Calculated properties

## Ta₈CuRuRh₂ [#139]
PET-MAD-S 1.6 (machine-learned potential) results
lowest optical phonon at the zone centre (negative if imaginary): -76.17 cm⁻¹